| formula | symmetry | method | result |
|---|---|---|---|
| ScZr₉Al₂ | P4/mmm | r2SCAN | Vzz at the Sc nucleus -0.82 ×10²¹ V/m²; η of the EFG at Sc 0.00; magnitude of the Sc quadrupole coupling constant 4.38 MHz; highest zero-field quadrupole resonance frequency of the Sc nuclei 0.939 MHz; Vzz at the Al nucleus 0.21 ×10²¹ V/m²; η of the EFG at Al 0.00 |
| VCo₂Pt₆ | C2/m | r2SCAN | Vzz at the V nucleus -2.71 ×10²¹ V/m²; η of the EFG at V 0.50; magnitude of the V quadrupole coupling constant 3.41 MHz; highest zero-field quadrupole resonance frequency of the V nuclei 0.711 MHz; Vzz at the Co nucleus -2.30 ×10²¹ V/m²; η of the EFG at Co 0.52 |
| TmCuSn | P6₃/mmc | r2SCAN | Vzz at the Cu nucleus 3.42 ×10²¹ V/m²; η of the EFG at Cu 0.00; magnitude of the Cu quadrupole coupling constant 18.2 MHz; highest zero-field quadrupole resonance frequency of the Cu nuclei 9.09 MHz; Vzz at the Sn nucleus 4.34 ×10²¹ V/m²; η of the EFG at Sn 0.00 |
| La₂Rh₂Ga₃ | C2/m | r2SCAN | Vzz at the La nucleus -12.7 ×10²¹ V/m²; η of the EFG at La 0.69; magnitude of the La quadrupole coupling constant 63.3 MHz; highest zero-field quadrupole resonance frequency of the La nuclei 12.9 MHz; Vzz at the Rh nucleus 11.9 ×10²¹ V/m²; η of the EFG at Rh 0.18 |
| Pb₂Cu₂Cl₇ | C2/m | r2SCAN+U+rVV10 | Vzz at the Pb nucleus -8.42 ×10²¹ V/m²; η of the EFG at Pb 0.25; Vzz at the Cu nucleus 14.8 ×10²¹ V/m²; η of the EFG at Cu 0.11; magnitude of the Cu quadrupole coupling constant 78.9 MHz; highest zero-field quadrupole resonance frequency of the Cu nuclei 39.5 MHz |
| Mg₂Ag₇Sn₂Bi | Cmmm | r2SCAN | Vzz at the Mg nucleus 0.96 ×10²¹ V/m²; η of the EFG at Mg 0.34; magnitude of the Mg quadrupole coupling constant 4.61 MHz; highest zero-field quadrupole resonance frequency of the Mg nuclei 1.35 MHz; Vzz at the Sn nucleus 5.85 ×10²¹ V/m²; η of the EFG at Sn 0.89 |
| Y₂AcIn₃Te₆ | C2/m | r2SCAN+rVV10 | Vzz at the Y nucleus -0.77 ×10²¹ V/m²; η of the EFG at Y 0.85; Vzz at the Ac nucleus 4.30 ×10²¹ V/m²; η of the EFG at Ac 0.87 |
| CrTi₃Se₈ | R3̄m | r2SCAN+rVV10 | Vzz at the Cr nucleus -2.86 ×10²¹ V/m²; η of the EFG at Cr 0.03; magnitude of the Cr quadrupole coupling constant 10.4 MHz; highest zero-field quadrupole resonance frequency of the Cr nuclei 5.19 MHz; Vzz at the Ti nucleus -2.34 ×10²¹ V/m²; η of the EFG at Ti 0.05 |
| LaPtAlSi₂ | I4mm | r2SCAN | Vzz at the La nucleus 3.54 ×10²¹ V/m²; η of the EFG at La 0.00; magnitude of the La quadrupole coupling constant 17.6 MHz; highest zero-field quadrupole resonance frequency of the La nuclei 3.78 MHz; Vzz at the Al nucleus -2.27 ×10²¹ V/m²; η of the EFG at Al 0.00 |
| Fe₂PdBr₆Cl₂ | P3̄ | r2SCAN+U+rVV10 | Vzz at the Cl nucleus 10.2 ×10²¹ V/m²; η of the EFG at Cl 0.00; magnitude of the Cl quadrupole coupling constant 20.2 MHz; highest zero-field quadrupole resonance frequency of the Cl nuclei 10.1 MHz |
| CsLaMnTe₃ | Cmcm | r2SCAN+rVV10 | Vzz at the Cs nucleus 1.75 ×10²¹ V/m²; η of the EFG at Cs 0.69; magnitude of the Cs quadrupole coupling constant 0.145 MHz; highest zero-field quadrupole resonance frequency of the Cs nuclei 0.029 MHz; Vzz at the La nucleus 4.24 ×10²¹ V/m²; η of the EFG at La 0.10 |
| C38H30Ge2O2Pt | P-1 | r2SCAN+rVV10 | Vzz at the Ge nucleus 3.79 ×10²¹ V/m²; η of the EFG at Ge 0.40; magnitude of the Ge quadrupole coupling constant 18.0 MHz; highest zero-field quadrupole resonance frequency of the Ge nuclei 2.96 MHz; Vzz at the O nucleus 3.57 ×10²¹ V/m²; η of the EFG at O 0.26 |